Calculated properties

Formula & Space group & Method & DMFT resistivity at 600 K [μΩ-cm] & DFT+DMFT thermopower S(600 K) [uV/K] \\
\hline
manganese antimonide (MnSb$_3$) & #204 & r²SCAN+DMFT at 600 K with a fixed double counting, paramagnetic, with an assumed rate for phonons & 185 & -19.2 \\